{"formula": "FeIr4", "sg": "I4/m", "case": "(110) surface, ending in half a plane of Fe over Ir", "xc": "DFT (r2SCAN)", "moment within spheres of topmost atoms (Fe) [μB]": 3.34}
{"formula": "O5SrV2", "sg": "#59", "case": "(010) facet, top layer O, then V, O and SrO", "xc": "r2SCAN+U", "moment within spheres of topmost atoms (V) [μB]": 0.68}
{"formula": "Cr2P5O16", "sg": "P2/c", "case": "(001) surface, ending in O over O and P", "xc": "DFT (r2SCAN)", "moment within spheres of topmost atoms (Cr) [μB]": 2.06}
{"formula": "AgCrP2S6", "sg": "#13", "case": "(100) facet, top layer S, then 2 S", "xc": "r2SCAN+rVV10", "moment within spheres of topmost atoms (Cr) [μB]": 2.71}
{"formula": "CrSbSe3", "sg": "#62", "case": "(101) facet, top layer Sb, then half a plane of Se and Se", "xc": "r2SCAN+rVV10", "moment within spheres of topmost atoms (Cr) [μB]": 2.94}
{"formula": "FeLa3MnS7", "sg": "#173", "case": "(10-10) facet, top layer half a plane of Mn, then S", "xc": "DFT (r2SCAN)", "moment within spheres of topmost atoms (Mn) [μB]": 3.97, "moment within spheres of topmost atoms (Fe) [μB]": 3.55}
{"formula": "BCo4Y", "sg": "#191", "case": "(10-11) facet, top layer half a plane of Y, then Co", "xc": "DFT (r2SCAN)", "moment within spheres of topmost atoms (Co) [μB]": 1.90}
{"formula": "half-Heusler BiPdYb", "case": "(100) facet, top layer half a plane of Pd, then YbBi", "xc": "r2SCAN+rVV10", "moment within spheres of topmost atoms (Yb) [μB]": 0.36}
{"formula": "GaS8V4", "sg": "#216", "case": "(110) facet, top layer S, then S and V", "xc": "DFT (r2SCAN)", "moment within spheres of topmost atoms (V) [μB]": 0.38}
{"formula": "MgZnCoF6", "sg": "P-31c", "case": "(10-12) surface, ending in 2 F over 2 F and ZnCo", "xc": "r2SCAN+U", "moment within spheres of topmost atoms (Co) [μB]": 2.57}
{"formula": "Al8Fe4Nd", "sg": "#139", "case": "(110) facet, top layer half a plane of NdFe2, then 2 Al", "xc": "DFT (r2SCAN)", "remark": "4f moments left out", "moment within spheres of topmost atoms (Fe) [μB]": 2.77}
{"formula": "Fe3Ir", "sg": "Fm-3m", "case": "(100) surface, ending in half a plane of Fe over FeIr", "xc": "DFT (r2SCAN)", "moment within spheres of topmost atoms (Fe) [μB]": 3.23, "moment within spheres of topmost atoms (Ir) [μB]": 0.91}